* MgCoIr [Cmcm]: DFT (PBEsol) volume of the conventional unit cell (24 atoms) 337.9 Å³
* Ti2W2C3 [C2/m]: PET-MAD-S 1.6 (machine-learned potential) volume of the conventional unit cell (Z = 2) 157.0 Å³
* Janus SnSSe [P3m1]: rev-vdW-DF2 volume of the conventional unit cell (Z = 1) 75.21 Å³
* RuS4 [C2/c]: rev-vdW-DF2 volume of the conventional unit cell 429.1 Å³, number of atoms in the cell 20
* PdNiInSn [P4mm]: SOGGA volume of the conventional unit cell (Z = 1) 67.99 Å³
* CSi3 [R-3m]: MACE-MPA-0 (machine-learned potential) volume of the conventional unit cell (hexagonal axes, 24 atoms) 360.2 Å³
* DyCuGe [P63mc]: DFT (PBEsol) volume of the conventional unit cell 108.7 Å³, number of formula units Z 2
* ScIrSb [P-62m]: DFT (PBEsol) volume of the conventional unit cell (9 atoms) 167.5 Å³
* Rb2CaThO4 [P2/m]: r2SCAN+D4+SOC volume of the conventional unit cell (8 atoms) 146.3 Å³
* Rh3Ru [Pm-3m]: DFT (r2SCAN) volume of the conventional unit cell (Z = 1) 54.62 Å³
* CeNiC2 [Amm2]: revPBE+D3 volume of the conventional unit cell 100.7 Å³, number of atoms in the cell 8
* KTb2I7 [C2/m]: r2SCAN+rVV10 volume of the conventional unit cell (Z = 4) 1805 Å³, volume per atom 45.12 Å³
* Y4Ga3Au [Cm]: hybrid DFT (HSE06) volume of the conventional unit cell 387.0 Å³, number of atoms in the cell 16
* rock-salt KCl: PBE+D3(BJ) volume of the conventional unit cell 248.4 Å³, number of atoms in the cell 8
* BaGdS2 [C2/m]: DFT (PBEsol) volume of the conventional unit cell (Z = 2) 203.6 Å³
* ullmannite-type IrBiSe: hybrid DFT (HSE06) volume of the conventional unit cell (Z = 4) 250.5 Å³
* YScO3 [R-3c]: DFT (PBE) volume of the conventional unit cell (hexagonal axes) 382.6 Å³, number of formula units Z 6
* Sc8AlInSe2S4 [C2/m]: hybrid DFT (HSE06) volume of the conventional unit cell 627.5 Å³, number of formula units Z 2, volume per atom 19.61 Å³
* Mn2Pt2SnSb [R3m]: PET-OMat-S (machine-learned potential) volume of the conventional unit cell (hexagonal axes) 359.7 Å³, number of formula units Z 3
* zinc-blende SiGe: GFN1-xTB (tight binding) volume of the conventional unit cell 185.1 Å³, number of formula units Z 4
* CoSi2Al6 [P-62m]: DFT (r2SCAN) volume of the conventional unit cell (Z = 1) 136.2 Å³
* Ba4Zn2AsP3 [P1]: SevenNet-0 (machine-learned potential) volume of the conventional unit cell (20 atoms) 632.2 Å³
* Cd4HgSTe4 [R3m]: Stillinger-Weber (force field) volume of the conventional unit cell (hexagonal axes) 958.2 Å³, number of formula units Z 3
* MgCd4S3Se2 [R3m]: DFT (r2SCAN) volume of the conventional unit cell (hexagonal axes, 30 atoms) 785.2 Å³
* Ag3Cu [I4/mmm]: hybrid DFT (HSE06) volume of the conventional unit cell 131.2 Å³, number of atoms in the cell 8, volume per atom 16.40 Å³
* CoPdO3 [R3c]: PET-OMAD-S (machine-learned potential) volume of the conventional unit cell (hexagonal axes, 30 atoms) 290.8 Å³, volume per atom 9.694 Å³
* EuF2 [Fm-3m]: BLYP volume of the conventional unit cell (12 atoms) 209.4 Å³
* Na3SbO4 [P2/c]: DFT (PBE) volume of the conventional unit cell (16 atoms) 204.2 Å³
* rock-salt ZrN [Fm-3m]: DFT (PBEsol) volume of the conventional unit cell 94.49 Å³, number of atoms in the cell 8
* Ag2CuAl [I-4m2]: DFT (PBE) volume of the conventional unit cell (Z = 2) 125.1 Å³
* CuAu2In3 [P3m1]: PET-OMat-S (machine-learned potential) (remark: doubtful: it relaxed to a cell whose proportions differ from the given one's by over 8%) volume of the conventional unit cell 135.1 Å³, number of atoms in the cell 6
* NbRuNiSi2 [I-4m2]: DFT (PBE) volume of the conventional unit cell 140.4 Å³, number of atoms in the cell 10